According to DFT-PBEsol, Ba₂RhTaO₆ in Fm3̄m, No. 225 has a unit cell volume (40 atoms) of 520.3 Å³ and a volume per atom of 13.01 Å³.

At the DFT-r2SCAN level, FeCu2Al4 in R-3m shows a unit cell volume (hexagonal axes) of 290.4 Å³ and a number of formula units Z of 3.

According to HSEsol, Cu₈Be₁₅Ga₈BTe₃₂ in P4̄, No. 81 has a unit cell volume (64 atoms) of 1553 Å³.

At the DFT-r2SCAN level, Zr3Ni8Pt in R3m shows a unit cell volume (hexagonal axes) of 476.6 Å³ and a number of atoms in the cell of 36.

At the DFT-PBE level, NaCl-type InAs shows a unit cell volume of 190.4 Å³ and a number of atoms in the cell of 8.

According to DFT-PBEsol, cubic GeSe has a unit cell volume of 171.7 Å³ and a number of formula units Z of 4.

According to PET-OMat-S (machine-learned potential), SnSiO₄ in Cmmm, No. 65 has a unit cell volume of 122.6 Å³ and a number of formula units Z of 2.

According to sX-LDA, SrMgIn2 in Fm-3m has a unit cell volume of 427.2 Å³ and a number of formula units Z of 4.

According to DFT-r2SCAN, LuCo₂ in I4₁/amd, No. 141 has a unit cell volume of 176.0 Å³ and a number of atoms in the cell of 12.

At the DFT-r2SCAN level, LaRh₅P₂ in Immm, No. 71 shows a unit cell volume of 251.4 Å³ and a number of atoms in the cell of 16.

According to PET-OMat-S (machine-learned potential), ScAu₂ in I4/mmm, No. 139 has a unit cell volume (Z = 2) of 112.2 Å³ and a volume per atom of 18.70 Å³.

At the DFT-r2SCAN level, RbZnIn2P3 in Ama2 shows a unit cell volume (Z = 4) of 727.7 Å³.

At the EAM (force field) level, FeCoPt2Ni3 in P2/m shows a unit cell volume (Z = 2) of 168.2 Å³.

According to r2SCAN+rVV10, RbTlPdCl4 in Pmmm has a unit cell volume (7 atoms) of 213.6 Å³.

At the HISS level, PbSnO₃ in Cmcm, No. 63 shows a unit cell volume of 278.1 Å³ and a number of formula units Z of 4.

At the DFT-PBEsol level, NaZnP in P4/nmm, No. 129 shows a unit cell volume (Z = 2) of 109.9 Å³.

According to DFT (LDA), CaRh2Ge2 in I4/mmm has a unit cell volume of 170.5 Å³ and a number of formula units Z of 2.

At the DFT-r2SCAN level, W2MoSi6 in C222 shows a unit cell volume (18 atoms) of 240.2 Å³.

At the DFT-r2SCAN level, ScHf₅Co₆ in Cmmm, No. 65 shows a unit cell volume (Z = 2) of 380.2 Å³.

At the revPBE level, MgY₂NiCd in Cmmm, No. 65 shows a unit cell volume (20 atoms) of 479.4 Å³.

According to DFT-PBE, CaF2 in Pnma has a unit cell volume (Z = 4) of 156.8 Å³.

According to DFT-HSE06, Mn₈CN in Fm3̄m, No. 225 has a unit cell volume of 563.7 Å³ and a number of atoms in the cell of 40.

At the DFT-PBEsol level, HfNiSi in F4̄3m, No. 216 shows a unit cell volume (Z = 4) of 187.2 Å³.

At the HSE06+D3 level, CaMgAsCl in R3̄m, No. 166 shows a unit cell volume (hexagonal axes) of 594.8 Å³ and a number of atoms in the cell of 24.

At the DFT-PBEsol level, β-NaS shows a unit cell volume (8 atoms) of 172.6 Å³ and a volume per atom of 21.58 Å³.

According to DFT-r2SCAN, SrNi₂Cu₃ in P6/mmm, No. 191 has a unit cell volume (6 atoms) of 89.03 Å³.

According to DFT-PBE, Pt₈Si₃Ge in P4/mmm, No. 123 has a unit cell volume (12 atoms) of 193.5 Å³ and a volume per atom of 16.13 Å³.

At the DFT-PBE level, ZrSiO₄ in P4̄m2, No. 115 shows a unit cell volume (Z = 1) of 63.41 Å³.

At the BEEF-vdW level, KAlSe₂ in R3̄m, No. 166 shows a unit cell volume (hexagonal axes, Z = 3) of 297.9 Å³.

According to r2SCAN+U, Cs₂MgNiO₄ in I4̄, No. 82 has a unit cell volume of 295.5 Å³, a number of formula units Z of 2 and a volume per atom of 18.47 Å³.

According to PBE+D3, beta-alumina (NaAl₁₁O₁₇) has a unit cell volume (Z = 2) of 619.4 Å³ and a volume per atom of 10.68 Å³.

At the PET-OMAD-S (machine-learned potential) level, Ge₅Sn₇ in Pmm2, No. 25 shows a unit cell volume (Z = 1) of 354.7 Å³.